| Compound | Space group | Case | experiment | Theory | Result |
|---|---|---|---|---|---|
| Ta2FePtSn2 | I-42d | - | - | HSE06 | theoretical lowest direct bandgap 1.57 eV; theoretical band gap in the presence of spin-orbit coupling 1.33 eV; theoretical direct band gap with SOC 1.51 eV |
| Sn4AsTeSe2 | P2/m | - | - | r2SCAN+rVV10 | absorptive part of the interband relative permittivity at 0.5 eV 19; absorptive part of the interband relative permittivity at 0.75 eV 4.4; absorptive part of the interband relative permittivity at 1 eV 3.6; absorptive part of the interband relative permittivity at 1.25 eV 17; absorptive part of the interband relative permittivity at 1.5 eV 46; absorptive part of the interband relative permittivity at 2 eV 50 |
| NbPtAl | Imma | (010) surface | - | r²SCAN | E_surf 2.40 J m-2 |
| Rh2Ni4Co3 | C2/m | - | - | r²SCAN | magnetic moment per atom 1.21 μB/atom |
| Ti3HfC2As2 | P3m1 | - | - | r²SCAN | unscreened plasma energy of the conduction electrons 3.96 eV; lowest principal unscreened plasma frequency 3.52 eV; lowest plasmon energy 20.54 eV; α_s (opaque sample) 50 %; daylight transmittance of a 10 nm film 27 %; hyperbolic spectral bandwidth Δ(ħω) 0.00 eV |
| K2Yb2BiSb | P4mm | - | - | r2SCAN+rVV10 | energy above the convex hull 26 meV/atom; cohesive energy (E_coh) 2.79 eV/atom; theoretical density 5.47 g/cm³; formation energy per atom including spin-orbit coupling -0.818 eV/atom |
| PtRh2 | Pnma | - | - | HSE06 | density of states within about 0.4 eV of the Fermi energy 1.090 states/eV per atom |
| Ti4FeN2 | Cmcm | - | - | r²SCAN | elastic modulus c44 127 GPa; elastic modulus c55 148 GPa; elastic modulus c66 158 GPa |
| Zn2Au3La | Cmcm | - | - | r²SCAN | ω_p 3.68 eV; square root of the mean-square Fermi velocity 5.32 ×10⁵ m/s; product of resistivity and mean free path 22.0 ×10⁻¹⁶ Ω m²; lowest free-carrier plasma energy 3.44 eV; maximum plasma energy ħω_p 3.94 eV; resistivity–mean free path product along the best axis 19.9 ×10⁻¹⁶ Ω m² |
| Sr4N2S | Cmcm | - | - | r²SCAN | high-frequency relative permittivity 5.92; lattice contribution to the static dielectric constant 20.0; RI 2.43; n_max − n_min 0.115; sub-gap reflectivity R 0.174; electronic polarizability α_e 24.1 Å³ per formula unit |
| C8H4ClF3N4 | P2_12_12_1 | - | - | r2SCAN+rVV10 | Cl 3p orbital occupancy per atom 5.0; occupied Cl 3p band center relative to the valence band maximum -2.67 eV; F 2p orbital occupancy per atom 5.1; occupied F 2p band center relative to the valence band maximum -5.53 eV |
| Pb2LiSbS4 | Imma | - | - | r²SCAN | nearest-neighbour Li–S distance 2.70 Å; nearest-neighbour Sb–S distance 2.74 Å; nearest-neighbour Pb–S distance 2.93 Å |
| CdSn5O6 | - | sheet | - | r²SCAN | cell parameter a 4.134 Å; cell parameter along the b axis 10.72 Å; mean distance to the closest neighbouring atom 2.164 Å; vertical distance between the top and bottom atoms 2.374 Å; shortest bond length from Cd to its first coordination sphere 2.179 Å; maximum first-shell bond length around cadmium 2.216 Å |
| Y2Ge2O7 | C2/m | - | Y2Ge2O7 (P41212): refractive index 1.84 | G0W0+BSE | ground-state direct-exciton binding energy 0.716 eV; E_X (lowest bright state) 6.204 eV; refractive index n at 589 nm with electron-hole interaction 1.777 |
| Ge2Si4As | P-3m1 | - | - | r2SCAN+D4 | formation energy from the elements 0.00 eV/atom |
| La6RuSe5 | C2/m | - | - | r2SCAN+rVV10 | La-5d N(E_F) per eV per La atom 1.11; La-4f N(E_F) per eV per La atom 0.13; Ru-4d N(E_F) per eV per Ru atom 0.47; Se-4p N(E_F) per eV per Se atom 0.073 |